Simulation summary

Sn5SrTe7 in Cmcm / r2SCAN+rVV10 / electrons per atom (filled shells, Sn 5s) 1.8 / band centre from the Fermi level (filled shells, Sn 5s) -6.33 eV / electrons per atom (filled shells, Sn 5p) 2.0 / electrons per atom (filled shells, Te 5s) 1.8 / band centre from the Fermi level (filled shells, Te 5s) -11.17 eV / electrons per atom (filled shells, Te 5p) 4.4
Al3Cu4 in Immm / PET-OMat-S (machine-learned potential) / lowest optical phonon at the zone centre (negative if imaginary) 105.0 cm⁻¹
RhOsBaP2 in I-4m2 / DFT-r2SCAN / volume 20.1 Å³ per atom
tetragonal BaTe3(001) on tetragonal Bi2OS2(001) / r2SCAN+rVV10 / work of separation 0.23 J/m² / shortest distance across 3.50 Å / interface dipole -0.19 eV
ordered Cd0.2Hg0.4Zn0.4S in I-4m2 / DFT-PBEsol / calculated band gap 0.53 eV
K2ZnSiO4 in Pca21 / DFT-r2SCAN / elastic constant (C44) 48.5 GPa / elastic constant (C55) 43.7 GPa / elastic constant (C66) 19.1 GPa
Au2InAsS4 in P1, at 2 GPa / DFT-PBEsol / volume 20.8 Å³ per atom
VCuBaTe3 in Cmcm / r2SCAN+rVV10 / calculated band gap with spin-orbit coupling 0.00 eV